First-principles data

compound  symmetry  case  theory  remark  result
ZnInGa₃  I4mm  -  r2SCAN  -  nearest neighbours (Zn–Ga) 2.47 Å; nearest neighbours (Zn–In) 3.13 Å
Nb₂CrMn₃  R3̄m  -  r2SCAN  -  states at the Fermi level per eV per atom of its element (Nb 4d) 1.13; states at the Fermi level per eV per atom of its element (Cr 3d) 0.60; states at the Fermi level per eV per atom of its element (Mn 3d) 0.55
Ba₂SrUO₆  R3̄  -  r2SCAN  -  mean Bader charge (Ba) 1.58 e; mean Bader charge (Sr) 1.60 e; mean Bader charge (U) 2.93 e; mean Bader charge (O) -1.28 e
NiCu₃In₂  P3̄m1  -  HSE06  -  density of states within about 0.2 eV of the Fermi level 0.261 states/eV per atom
Na₂SrPuSe₄  P2/m  -  r2SCAN+rVV10  -  distance to the next valence band of its spin 0.00 eV
BaCaMgSbP  Cmc21  -  r2SCAN and r2SCAN+rVV10  -  highest polar longitudinal frequency 332 cm-1
ScPu₂Br₆  C2/m  -  HSE06  -  computed least direct gap 0.89 eV
C₁₄H₁₀Au₂CuN₆  P2₁/c  -  HSE06  -  computed least direct gap 3.96 eV; computed band gap with spin-orbit coupling 3.95 eV
La₂MgPd₃Al₄  P4̄m2  -  r2SCAN  -  energy of formation -0.72 eV/atom
Sr₃SiO₅  P4/ncc  neutral Si vacancy defect  r2SCAN  -  change of the net moment by a vacancy 0.00 μB
ErPS  Pnma  -  r2SCAN  -  elastic constant (C11) 198 GPa; elastic constant (C12) 14.8 GPa; elastic constant (C13) 51.8 GPa; elastic constant (C22) 224 GPa; elastic constant (C23) 42.1 GPa; elastic constant (C33) 175 GPa
RbTl₂InBr₆  R3̄  -  r2SCAN+rVV10  -  hole mass (in the ab plane) 1.4 m_e; hole mass (along c) 6.5 m_e
AuAsTe₄  C2/m  -  r2SCAN+rVV10  -  elastic constant (C11) 95.1 GPa; elastic constant (C12) 67.7 GPa; elastic constant (C13) 37.0 GPa; elastic constant (C33) 144 GPa
Mn4RhS8  C2/m  -  r2SCAN  may be too low, without LO-TO splitting  highest phonon frequency 364 cm-1
NaTlCa₂O₄  Imma  -  r2SCAN  -  mean Bader charge (Na) 0.86 e; mean Bader charge (Tl) 1.42 e; mean Bader charge (Ca) 1.54 e; mean Bader charge (O) -1.34 e
Au₅Ag₂Zn₅  C2/m  Co-on-Au substitution (next to 4 Ag, 2 Au and 6 Zn), site fraction 1/15  r2SCAN  -  lattice constant a 12.08 Å; lattice constant b 3.811 Å; lattice constant c 9.283 Å; mean distance from the doped site to its 12 nearest neighbours 2.762 Å; change in volume per atom -1.088 %
WIr2  C2/m  -  LDA  -  energy of formation -0.24 eV/atom
CaZr(SO₄)₃  R3c  Ca self-interstitial  r2SCAN with HSE06 band edges  further charges may be stable  zero phonon line (hole capture at charge +1) 4.38 eV; relaxation energy (hole capture at charge +1) 1.39 eV; emission peak if radiative (hole capture at charge +1) 2.99 eV; emission width at 300 K (hole capture at charge +1) 0.84 eV
PdCr₂Te₄  Fd3̄m  -  r2SCAN+rVV10  -  bulk modulus 68 GPa
stannite-type CuZn₂InS₄  -  under uniaxial strain of +2.4% in the [110] direction  PBEsol  -  lowest optical phonon at the zone centre (negative if imaginary) 81.47 cm⁻¹
C₁₀H₁₆ClN₃O₃  P1̄  -  r2SCAN+rVV10  -  mean electron mass 24.00 m_e
Y4Cu2Ga5  P2/m  -  r2SCAN  -  absorption of a small sphere in water (400 to 700 nm) 19 μm²/μm³; absorption of a small sphere in water (700 to 1350 nm) 5.7 μm²/μm³
Fr₂GeF₆  P3̄m1  -  r2SCAN  -  mean electron mass 0.46 m_e
SrZr₄N₅  C2/m  -  r2SCAN  -  energy above competing phases 67 meV/atom; states at Fermi level 0.24 per eV per atom
CoSb₂O₃Br₂  P1̄  -  HSE06  -  sizes of the largest moments within atomic spheres (Co) 2.56 μB
TlMnMoF₆  P3̄1c  -  r2SCAN+U  -  electron density of states mass 1.4 m_e; effective density of conduction states at 300 K 4.2e+19 per cm³; distance to the next conduction band of its spin 0.27 eV; distance to the conduction bottom of the other spin 0.31 eV; hole mass 4.2 m_e; hole density of states mass 3.6 m_e
TlMo₃O₈  C2/m  -  r2SCAN+U  -  energy of formation -1.88 eV/atom
C  Fd-3m  O on C's site next to S on C's site  r2SCAN  O_C–S_C(-1) has rearranged away from the named sites; O_C–S_C(-2) has rearranged away from the named sites  transition level above valence band (-1/-2) 4.54 eV
Mo₄S₅Se₂Te  Pm  freestanding sheet, 2-layer-thick film  r2SCAN+D3(BJ)  -  cleavage energy 0.47 J/m2
D019 Ti3Ga  P63/mmc  -  r2SCAN  -  interband ε2 (0.5 eV) 82; interband ε2 (0.75 eV) 61; interband ε2 (1 eV) 49; interband ε2 (1.25 eV) 37; interband ε2 (1.5 eV) 24; interband ε2 (2 eV) 24
La(OH)Se  P2₁/m  -  HSE06  -  computed band gap 3.29 eV
Y3Cu2Ga  P4/mmm  -  r2SCAN  -  elastic constant (C11) 115 GPa; elastic constant (C12) 47.6 GPa; elastic constant (C13) 54.0 GPa; elastic constant (C33) 116 GPa; elastic constant (C44) 40.3 GPa; elastic constant (C66) 41.5 GPa